Crystal & Symmetry & Functional & Remark & Cell volume [Å³] & Number of formula units Z \\
\hline
intermetallic AlZr & P4/nmm & EAM (force field) & doubtful: it relaxed to a cell whose proportions differ from the given one's by over 8% & 82.48 & 2 \\